TiV₂Al (space group F-43m) by r2SCAN => unit-cell volume 242.9 Å³, number of formula units Z 4, volume per atom 15.18 Å³
KNaCd₂BiAs (space group Imm2) by PET-OMat-S (machine-learned potential) => unit-cell volume 734.5 Å³, number of formula units Z 4
LiYS2 (space group R-3m) by r2SCANh => unit-cell volume (hexagonal axes) 244.6 Å³, number of formula units Z 3
YBiO₂I₂ (space group P4mm) by SevenNet-l3i5+D3(BJ) (machine-learned potential) => unit-cell volume 145.6 Å³, number of atoms in the cell 6
MnSiO4 (space group Cmmm) by PBE (remark: not the ground state) => unit-cell volume 105.3 Å³, number of atoms in the cell 12
Mn₃Pt (space group P6₃/mmc) by MACE-MPA-0 (machine-learned potential) => unit-cell volume (Z = 2) 108.4 Å³, volume per atom 13.55 Å³
TaNbB₂O₈ (space group I-4m2) by r2SCAN => unit-cell volume 212.6 Å³, number of formula units Z 2, volume per atom 8.860 Å³
AgAl2B6 (space group P6/mmm) by PET-OMat-S (machine-learned potential) => unit-cell volume (9 atoms) 82.58 Å³